Within r2SCAN+rVV10 shifted to the HSE06 gap, C16H28Cl6MnN4 (space group P-1) is found to have a refractive index at 589 nm (at 34° from c) of 1.62, a refractive index at 589 nm (at 32° from a) of 1.78 and a refractive index at 589 nm (at 59° from c) of 1.80.
Within r2SCAN+U shifted to the HSE06 gap, Er5Mo2O12 (space group C2) is found to have a refractive index at 589 nm (along c) of 2.14, a refractive index at 589 nm (nearly perpendicular to the bc plane) of 2.35 and a refractive index at 589 nm (at 3° from b) of 3.16.
Within r2SCAN+rVV10 shifted to the HSE06 gap, C21H12OS2 (space group P2/c) is found to have a refractive index at 589 nm (at 16° from c) of 1.65, a refractive index at 589 nm (along b) of 2.21 and a refractive index at 589 nm (at 15° from a) of 2.60.
Within r2SCAN shifted to the HSE06 gap, Rb2Zn(H2P2O7)2·2H2O (space group P-1) is found to have a refractive index at 589 nm (at 45° from a) of 1.51, a refractive index at 589 nm (at 51° from b) of 1.53 and a refractive index at 589 nm (at 25° from c) of 1.56.
Within r2SCAN+rVV10 shifted to the HSE06 gap, K3Mg2PaSe6 (space group C2/m) is found to have a refractive index at 589 nm (perpendicular to the ab plane) of 2.28, a refractive index at 589 nm (along b) of 2.44 and a refractive index at 589 nm (along a) of 2.44.
Within r2SCAN+rVV10 shifted to the HSE06 gap, ZnPuCl6 (space group P-31m) is found to have a refractive index at 589 nm (across c) of 1.85 and a refractive index at 589 nm (along c) of 2.03.
CsBiSnBr6 (space group P312) was studied in r2SCAN shifted to the HSE06 gap + SOC, where its refractive index at 589 nm (across c) equals 2.20 and its refractive index at 589 nm (along c) equals 2.17.
Cs4MgCdPb2 (space group C2/m) was studied in r2SCAN shifted to the HSE06 gap, where its refractive index at 589 nm (at 41° from a) equals 3.15, its refractive index at 589 nm (at 41° from c) equals 3.58 and its refractive index at 589 nm (along b) equals 2.24.